Calculated properties

Q: What does r²SCAN+U give for monoclinic Y2TiVO6 (space group No. 14)?
A: The net spin moment is 0.00 μB/atom.

Q: What does rigid-ion Morse (force field) give for monoclinic dibarium trisilicate (space group No. 12) (remark: without LO-TO splitting)?
A: The maximum zone-center phonon frequency (no LO-TO splitting) is 1006 cm-1.

Q: What does r2SCAN give for cubic Sr3SnO4 (space group No. 205)?
A: The cell volume per atom is 17.2 Å^3/atom.

Q: What does MACE-MPA-0 (machine-learned potential) give for rhombohedral VRu5ZrN7 (space group No. 160)?
A: The cell volume per atom is 10.9 Å^3/atom.

Q: What does r2SCAN give for tetragonal V3Co4Ga (space group No. 123)?
A: The V-3d N(EF) per eV per V atom is 0.83, the Co-3d N(EF) per eV per Co atom is 0.19, the Ga-4s N(EF) per eV per Ga atom is 0.006 and the Ga-4p N(EF) per eV per Ga atom is 0.14.

Q: What does r²SCAN with HSE06 band edges give for Ga vacancy in YAg2GaS4 (space group P1) (site 1a at 0.43 0.55 0.52) (remark: further charges may be stable)?
A: The ε(+1/-1) − Ev is 0.23 eV, the Ec − ε(+1/-1) is 1.53 eV, the ε(-1/-2) − Ev is 0.80 eV, the Ec − ε(-1/-2) is 0.95 eV, the ε(-2/-3) − Ev is 0.98 eV and the Ec − ε(-2/-3) is 0.78 eV.

Q: What does r2SCAN give for Zn2Sc6O (space group Fm-3m)?
A: The enthalpy of formation is -0.88 eV atom⁻¹.

Q: What does HSE06 give for CuAlTe2(110) on an AlInAs2(100) [zincblende (110)] substrate (remark: not checked against measurements)?
A: The band offset VBM(CuAlTe2) − VBM(AlInAs2) is 0.19 eV and the band offset CBM(CuAlTe2) − CBM(AlInAs2) is 0.89 eV.

Q: What does r2SCAN give for orthorhombic MgFe2B6 (space group No. 71)?
A: The C11 is 407 GPa, the C12 is 97.9 GPa, the C13 is 93.0 GPa, the C22 is 257 GPa, the C23 is 215 GPa and the C33 is 448 GPa.

Task: estimate the HSE06 result for Zn2SnO4 (space group I-42d).
Answer: crystallographic density Dx 5.592 g/cm^3, mean NN distance 1.958 Å, lattice constant a 7.329 Å, lattice parameter c 6.932 Å and mean interatomic distance between tin and its 4 nearest neighbouring atoms 1.954 Å
Measurements on Zn2SnO4 (spinel, Fd-3m) find a density of 6.393 g/cm³ (X-ray density).

Task: estimate the r2SCAN result for BaSrAg2Te2F2 (space group P4mm).
Answer: vibrational free energy at 50 K 21 meV atom⁻¹, vibrational free energy at 100 K 14 meV atom⁻¹, vibrational free energy at 200 K -14 meV atom⁻¹, vibrational free energy at 298 K -54 meV atom⁻¹, vibrational free energy at 600 K -219 meV atom⁻¹ and vibrational free energy at 1000 K -497 meV atom⁻¹

Q: What does r²SCAN+rVV10 shifted to the HSE06 gap give for triclinic C18H34B2FeN2 (space group No. 2)?
A: The photon energy at which the direct absorption coefficient reaches 1 μm⁻¹ is 5.73 eV, the calculated energy difference ΔE (absorption onset minus band gap) is 0.92 eV, the photon energy at which the direct absorption coefficient reaches 10 μm⁻¹ is 6.15 eV, the direct absorption coefficient at 589 nm is 0.00 per μm and the η_max of an ideal 0.5 μm thick solar cell (direct transitions only) is 0.0 %.